First-principles data

Q: What does PBEsol+DMFT give for ZrMo2C (P63/mmc)?
A: The Sommerfeld coefficient γ is 9.104 mJ/(mol K²).

Q: What does PBEsol+DMFT give for LaPdO4 (P-1)?
A: The Sommerfeld coefficient γ is 30.972 mJ/(mol K²).

Task: estimate the PBEsol+DMFT result for SnCu2SiBr12 (P-1, #2).
Answer: Sommerfeld coefficient γ 39.23 mJ/(mol K²)

Task: estimate the r2SCAN meta-GGA result for BaPtIn3 (I4mm).
Answer: convex hull distance ΔE_hull 11 meV per atom, E_coh 3.67 eV/atom, total density of states (TDOS) at E_F 0.49 per eV per atom, band value of the electronic specific heat coefficient 5.75 mJ/(mol K²), theoretical density 8.32 g/cm^3 and ΔH_f (incl. SOC) -0.675 eV/atom